HgMnBr3 (C2/m); r2SCAN+U+rVV10; m$_{e}$* (14° from [100]) 0.64 m0; electron effective mass along the b axis 2.0 m0; m$_{e}$* (14° from c*) 8.0 m0
CsPdPS$_{4}$ (I4/mcm, no. 140); r2SCAN+rVV10; m$_{e}$* in the ab plane 1.0 m0; electron m* (∥ c) 0.63 m0
C13H10BrNO (P-1); r2SCAN+rVV10; effective mass of electrons at an angle of 5° to [011] 3.3 m0; m$_{e}$* at 4° from the (100) plane normal 4.4 m0; effective electron mass along a direction 14° from [010] 25 m0
C$_{32}$H$_{36}$N$_{2}$O$_{4}$S$_{2}$ (P$\bar{1}$, no. 2); r2SCAN+rVV10; m$_{e}$* (17° from [100]) 1.4 m0; effective electron mass along a direction 7° from [010] 6.4 m0
Ag2NiAlF7 (Imma); r2SCAN+U; m$_{e}$*[100] 0.55 m0; electron effective mass along the b axis 0.57 m0; electron m* (∥ c) 0.59 m0
C20H20S4Sn (I-4); r2SCAN+rVV10; m$_{e}$* in the ab plane 2.7 m0; electron m* (∥ c) 3.5 m0
ordered Rb$_{1.5}$K$_{0.5}$AgAs (Pm, no. 6); r2SCAN+rVV10; electron effective mass along the b axis 0.23 m0; effective mass of electrons at an angle of 4° to [10$\bar{1}$] 0.57 m0; effective mass of electrons at an angle of 3° to [101] 0.97 m0
K$_{2}$Ce$_{2}$VS$_{6}$ (C2/m, no. 12); r2SCAN+rVV10; electron effective mass along the b axis 26 m0; m$_{e}$*[100] 48 m0
alpha-cristobalite BeF$_{2}$; r²SCAN; m$_{e}$* in the ab plane 0.68 m0; electron m* (∥ c) 0.67 m0
LiCuF$_{2}$ (R$\bar{3}$m, no. 166); r²SCAN; m$_{e}$* in the ab plane 3.6 m0; electron m* (∥ c) 0.73 m0
C24H34Cl4N2O4Ti (P-1); r2SCAN+rVV10; effective electron mass along a direction 4° from [010] 2.4 m0; m$_{e}$* at 26° from the (100) plane normal 13 m0
ZnNi$_{2}$O$_{4}$ (I4$_{1}$/a, no. 88); r2SCAN+U; m$_{e}$* in the ab plane 0.93 m0; electron m* (∥ c) 2.1 m0
BaTb$_{2}$ZnO$_{5}$ (Pnma, no. 62); r²SCAN; electron effective mass along the b axis 0.73 m0; electron m* (∥ c) 0.94 m0; m$_{e}$*[100] 2.1 m0
Rb$_{2}$Ag$_{2}$NpS$_{4}$ (C2/m, no. 12); r2SCAN+rVV10; electron effective mass along the b axis 4.7 m0; m$_{e}$* at 7° from the (100) plane normal 8.5 m0; m$_{e}$* (7° from [001]) 27 m0
C$_{12}$H$_{12}$O$_{2}$ (P2$_{1}$/c, no. 14); r2SCAN+rVV10; electron effective mass along the b axis 1.2 m0; m$_{e}$* (2° from [001]) 1.4 m0; m$_{e}$* at 2° from the (100) plane normal 18 m0